Computed values

Formula  Space group  Method  Result
PdTiGe  F-43m  r2SCAN  volume of the unit cell (12 atoms) 207.6 Å³
Ga3Sr3N5  P-1  HSE06  volume of the unit cell (Z = 2) 336.2 Å³
Bi2ZnBa2  Pmmn  r2SCAN  volume of the unit cell 384.4 Å³; number of formula units Z 2
Cd2Sn2As2BiSb  C2  HISS  volume of the unit cell (16 atoms) 504.0 Å³
Sr2H2IBr  P4/nmm  r2SCAN+rVV10  volume of the unit cell 284.5 Å³; number of atoms in the cell 12
AlGaFe  Pmmm  r2SCAN  volume of the unit cell (3 atoms) 46.35 Å³; volume per atom 15.45 Å³
PdCoSi4  R-3m  PBEsol  volume of the unit cell (hexagonal axes) 504.8 Å³; number of formula units Z 6
Cd2NaCsSb2  P-3m1  PET-MAD-S 1.6 (machine-learned potential)  volume of the unit cell 195.8 Å³; number of formula units Z 1; volume per atom 32.64 Å³
Sn3O5Te  P21  r2SCAN+rVV10  volume of the unit cell 1158 Å³; number of formula units Z 8
wurtzite copper hydride  -  LDA  volume of the unit cell (Z = 2) 29.76 Å³
cobalt monogermanide (CoGe)  R-3m  PET-OMat-S (machine-learned potential)  volume of the unit cell (hexagonal axes) 75.21 Å³; number of atoms in the cell 6; volume per atom 12.53 Å³
AgLiBeGeS4  I-4  PET-MAD-S 1.6 (machine-learned potential)  volume of the unit cell (16 atoms) 304.5 Å³
Sn2AuPd  Pmma  r2SCAN  volume of the unit cell 171.4 Å³; number of formula units Z 2
VAl2  P6/mmm  PBEsol  volume of the unit cell 43.19 Å³; number of atoms in the cell 3; volume per atom 14.40 Å³
GaRh9Nb2  P4/mmm  r2SCAN  volume of the unit cell 171.0 Å³; number of atoms in the cell 12; volume per atom 14.25 Å³
Ca2Sr2SO3  Imm2  HSE06  volume of the unit cell 293.3 Å³; number of formula units Z 2